First-principles data

With r2SCAN+rVV10, we obtain for orthorhombic magnesium selenide Mg₅Se₃ (space group No. 63) a net magnetic moment per formula unit of 0.00 μB.
With r2SCAN+SOC, we obtain for tetragonal plutonium ruthenium silicide PuRu₂Si₂ (space group No. 139) (remark: other calculations of this phase find no net moment) a net magnetic moment per formula unit of 5.14 μB.
With r²SCAN, we obtain for monoclinic Sr₂O(O₃) (space group No. 8) a net magnetic moment per formula unit of 0.00 μB.
With r2SCAN+U+rVV10, we obtain for monoclinic cesium indium titanium bromide Cs₂InTiBr₆ (space group No. 12) a net magnetic moment per formula unit of 0.00 μB.
Calculations on orthorhombic intermetallic Pt₇FeNi₈ (space group No. 69) with GGA-PBEsol (remark: another spin order may be lower) yield a net magnetic moment per formula unit of 10.72 μB.
With r²SCAN, we obtain for monoclinic silver chromium cobalt oxide Ag₄Cr₃CoO₈ (space group No. 12) (remark: another spin order may be lower) a net magnetic moment per formula unit of 3.01 μB.
Calculations on Mn2InTiTe5 (space group P1) with r2SCAN+rVV10 yield a net magnetic moment per formula unit of 0.24 μB.
Calculations on orthorhombic Pu₂O(AsO₄)₂ (space group No. 20) with r2SCAN+U yield a net magnetic moment per formula unit of 8.00 μB.
With GAM, we obtain for Ta2Re2Se5Te3 (space group P3m1) (remark: another spin order may be lower) a net magnetic moment per formula unit of 0.87 μB.
Calculations on orthorhombic ZrI₂Cl (space group No. 63) with r2SCAN+rVV10 yield a net magnetic moment per formula unit of 0.00 μB.
Calculations on Li2AgBi (space group F-43m) with HSE06 yield a net magnetic moment per formula unit of 0.00 μB.
Calculations on Ag4V3CoO8 (space group C2/m) with PBE+U (remark: another spin order may be lower) yield a net magnetic moment per formula unit of 8.0 μB.
With LDA, we obtain for cubic intermetallic TiAg (space group No. 221) (remark: another spin order may be lower) a net magnetic moment per formula unit of 0.80 μB.
With vdW-DF-cx, we obtain for 1T-iridium ditelluride a net magnetic moment per formula unit of 0.00 μB.
Calculations on B2 RuGa (space group Pm-3m) with rev-vdW-DF2 yield a net magnetic moment per formula unit of 0.00 μB.
With r²SCAN, we obtain for trigonal LuSF (space group No. 164) a net magnetic moment per formula unit of 0.00 μB.
With r2SCAN0, we obtain for tetragonal europium iridium germanide EuIrGe₃ (space group No. 107) a net magnetic moment per formula unit of 7.07 μB.
Calculations on tetragonal potassium cobalt hydride KCoH₈ (space group No. 119) with r²SCAN yield a net magnetic moment per formula unit of 0.00 μB.
With r²SCAN, we obtain for tetragonal lanthanum ytterbium aluminum oxide LaYbAlO₄ (space group No. 107) a net magnetic moment per formula unit of 0.00 μB.
Calculations on tetragonal silver gold gallium telluride AgAuGa₂Te₄ (space group No. 121) with r2SCAN+rVV10 yield a net magnetic moment per formula unit of 0.00 μB.
With r²SCAN, we obtain for orthorhombic intermetallic Co₃Ni₅ (space group No. 25) a net magnetic moment per formula unit of 9.10 μB.
Calculations on cubic lithium osmate (space group No. 204) with r²SCAN yield a net magnetic moment per formula unit of 0.00 μB.
Calculations on orthorhombic zirconium vanadium nitride ZrV₃N₄ (space group No. 65) with revTPSS (remark: doubtful; another spin order may be lower) yield a net magnetic moment per formula unit of 1.43 μB.
Calculations on orthorhombic copper(II) metasilicate (space group No. 62) with r2SCAN+U yield a net magnetic moment per formula unit of 0.00 μB.
Calculations on monoclinic intermetallic Co₂Ir (space group No. 12) with r²SCAN yield a net magnetic moment per formula unit of 4.44 μB.
With r²SCAN, we obtain for orthorhombic strontium cobalt nitride SrCoN₃ (space group No. 63) a net magnetic moment per formula unit of 0.00 μB.
Calculations on xenotime yttrium(III) phosphate (space group No. 141) with GGA-PBE yield a net magnetic moment per formula unit of 0.00 μB.
With GGA-PBE, we obtain for tetragonal intermetallic PdNiV (space group No. 129) (remark: another spin order may be lower) a net magnetic moment per formula unit of 0.91 μB.
With r2SCAN+D4, we obtain for monoclinic copper diiodide (space group No. 12) a net magnetic moment per formula unit of 0.00 μB.
With r²SCAN, we obtain for MnZn2 (space group I41/amd) a net magnetic moment per formula unit of 0.00 μB.
With r²SCAN, we obtain for cubic hafnium ruthenium carbide HfRu₃C (space group No. 221) a net magnetic moment per formula unit of 0.00 μB.
Calculations on rhombohedral manganese nickel germanide Mn₂Ni₃Ge (space group No. 166) with r²SCAN yield a net magnetic moment per formula unit of 0.00 μB.